Computed values

At the PET-OMat-S (machine-learned potential) level, orthorhombic HfTi$_2$V$_6$Mn$_3$ in Immm shows a lowest optical phonon at the zone centre (negative if imaginary) of 120.9 cm⁻¹.
At the r²SCAN+rVV10 level, Rb4Zr6BCl18 in C2/m shows a magnetisation of 0.015 T.
At the r²SCAN+rVV10 level, monoclinic AgSbSe in P2$_1$/c shows a density of 6.60 g/cm³, an energy above competing phases of 70 meV/atom, a cohesive energy of 2.98 eV/atom and a states at Fermi level of 0.00 per eV per atom.
According to r²SCAN+rVV10, C10H10AgClN4O4S in P21212 has an energy above hull of 517 meV/atom, a cohesive energy of 4.50 eV/atom and a density of 2.16 g/cm³.
At the DFT (r2SCAN) level, CaMg6Cu6 in Immm shows a colour CIELAB (L*) of 91, a colour CIELAB (a*) of -1, a colour CIELAB (b*) of 14 and a colour CIELAB (C*) of 14.
At the r²SCAN+rVV10 level, Pm-3m YMg(100) on Pca21 ZrO2(110) shows a shortest distance across of 2.17 Å and an interface dipole of 0.573 eV.
According to DFT (r2SCAN), monoclinic Cu$_2$Al$_2$SeS$_3$ in C2 (remark: signs depend on the cell's orientation) has an ions' part of the Pockels coefficient (r63) of 0.46 pm/V, an ions' part of the Pockels coefficient (r22) of -0.05 pm/V, an ions' part of the Pockels coefficient (r52) of 0.39 pm/V, an ions' part of the Pockels coefficient (r41) of 0.31 pm/V and an ions' part of the Pockels coefficient (r43) of 0.51 pm/V.
At the r²SCAN+rVV10 level, cubic Ba$_3$ZnO in Pm$\bar{3}$m shows a plasma frequency of 1.85 eV, a rms Fermi velocity of 2.94 ×10⁵ m/s and a resistivity times mean free path of 46.4 ×10⁻¹⁶ Ω m².
According to DFT-LDA, tetragonal Ir$_2$GeSi in P4/nmm has a volume of 14.2 Å³/atom.
At the r²SCAN+rVV10 level, orthorhombic RbGdMnSe$_3$ in Cmcm shows a largest spin moment within a sphere of 6.99 μB and a best other order less best altermagnet of -14 meV per magnetic atom.
At the r²SCAN+SOC level, rhombohedral Mg$_4$LiAg$_2$ in R$\bar{3}$m (keeping the Mg$_4$PdAg$_2$ lattice) shows a density of states within about 0.2 eV of the Fermi level of 0.336 states/eV per atom.
According to r²SCAN+rVV10, a SiO$_2$(101) [P4$_1$2$_1$2]/SnNb$_2$O$_6$(001) junction has a shortest distance across of 1.63 Å.